Calculated properties

perovskite TiYO3 (space group #62) by r2SCAN+rVV10 => conventional cell volume 228.2 Å³, number of formula units Z 4
cubic perovskite barium metasilicate by DFT (PBEsol) => cell volume V 54.37 Å³, number of formula units Z 1, volume per atom 10.87 Å³
trigonal In3Co3Pd4Ni2 (space group #156) by PET-OMat-S (machine-learned potential) => conventional cell volume (Z = 1) 178.2 Å³
tetragonal Sc2ThSrSi2 (space group #129) by DFT (PBEsol) => conventional cell volume 295.1 Å³, number of atoms in the cell 12, volume per atom 24.59 Å³